* tristrontium tellurate (space group R-3): DFT-r2SCAN energy separation between the two highest valence bands 0.14 eV
* Cs6AgCl5 (space group C2/m): r2SCAN+rVV10 energy separation between the two highest valence bands 2.51 eV
* C4H9NO2 (space group C2/c): r2SCAN+rVV10 energy separation between the two highest valence bands 0.06 eV
* Ag5SiO4 (space group Pnnm): DFT-r2SCAN energy separation between the two highest valence bands 0.05 eV
* C14H14CdO8 (space group P-1): r2SCAN+rVV10 energy separation between the two highest valence bands 0.02 eV
* K2W3O9(TeO3) (space group P2_1/c): DFT-r2SCAN energy separation between the two highest valence bands 0.00 eV
* MgAl6O10 (space group Cm): DFT-r2SCAN energy separation between the two highest valence bands 0.67 eV
* LiTlTmCl5 (space group C2/c): r2SCAN+rVV10 energy separation between the two highest valence bands 0.51 eV
* C14H12BBrN2O2 (space group C2/m): r2SCAN+rVV10 energy separation between the two highest valence bands 0.09 eV
* NbSbO4 (space group Pna21): DFT-r2SCAN energy separation between the two highest valence bands 0.07 eV
* C5H4O3N2 (space group Cmc21): r2SCAN+rVV10 energy separation between the two highest valence bands 0.00 eV
* Rb4PdAs2S8 (space group P-1): r2SCAN+rVV10 energy separation between the two highest valence bands 0.00 eV
* TaNS (space group R-3m): r2SCAN+rVV10 energy separation between the two highest valence bands 0.00 eV
* SrHCl3 (space group P2_1/c): DFT-r2SCAN energy separation between the two highest valence bands 0.00 eV
* NaCd2GaF8 (space group Cmmm): DFT-r2SCAN energy separation between the two highest valence bands 0.09 eV
* Si2NCl5 (space group P2_1/c): r2SCAN+rVV10 energy separation between the two highest valence bands 0.00 eV
* C15H15N3O5Zn (space group P-1): r2SCAN+rVV10 energy separation between the two highest valence bands 0.00 eV
* AlSnO3 (space group P-31m): DFT-r2SCAN energy separation between the two highest valence bands 0.53 eV
* SrCaPdO3 (space group Imm2): DFT-r2SCAN energy separation between the two highest valence bands 0.30 eV
* Sr3GeO5 (space group P4/ncc): DFT-r2SCAN energy separation between the two highest valence bands 0.00 eV
* Bi3O4F (space group C2/c): DFT-r2SCAN energy separation between the two highest valence bands 0.42 eV
* Cs5IBr4 (space group I4/mmm): r2SCAN+rVV10 energy separation between the two highest valence bands 0.00 eV
* RbBa3SbO6 (space group R-3c): DFT-r2SCAN energy separation between the two highest valence bands 0.00 eV
* Ca2PdSnO6 (space group P2_1/c): DFT-r2SCAN energy separation between the two highest valence bands 0.00 eV